{"formula": "ZrP2S6", "sg": "P42/m", "case": "(100) slab, terminated by P over 2 S, from the bulk band edges", "xc": "r2SCAN", "surface ionization potential [eV]": 6.3}
{"formula": "CdPbO3", "sg": "R-3", "case": "(0001) slab, film thickness 10.0 Å", "xc": "PBEsol", "surface ionization potential [eV]": 6.6}